Neutral Y_i in YGa3 in Pm-3m (32-atom cell, Y-rich) was studied in PBEsol, where its formation energy E_f equals 0.4 eV. FeNi4Cu in Pmmm was studied in r2SCAN, where its real part of the dielectric function at 633 nm equals -10 and its ε″(633 nm) equals 25. AgAu5In4Sb4 in P-1 (at 6 GPa) was studied in LDA, where its density of states N(E) averaged over approximately EF ± 0.4 eV equals 0.355 states/eV per atom. Within r2SCAN, ScHf3Si4 in Pm is found to have a second-order elastic constant C11 of 298 GPa, a second-order elastic constant C12 of 76.3 GPa, a second-order elastic constant C13 of 81.2 GPa, a second-order elastic constant C22 of 234 GPa, a second-order elastic constant C23 of 119 GPa and a second-order elastic constant C33 of 222 GPa. CuInSeS in Cc was studied in r2SCAN, where its G equals 25.4 GPa, its Young's modulus E equals 67.6 GPa, its Poisson ratio equals 0.33, its calculated density equals 5.26 g/cm3, its modulus of hydrostatic compression equals 67.0 GPa and its Ranganathan–Ostoja-Starzewski anisotropy index equals 1.0. Within r2SCAN, Y4CNSe2 in P2/m is found to have a CIELAB lightness of 60, a CIELAB a* of -4, a color parameter b* of 2 and a CIELAB chroma C* of 4. Within r2SCAN, BaAg2CuF8 in I-4 is found to have a slope of ln(magnetic moment) vs. ln(volume) of 0.26 and a modulus of hydrostatic compression of 60.0 GPa. Within r2SCAN, Pb4Hf2Sb2O13 in Imm2 is found to have a volume per atom of 14 Å³/atom.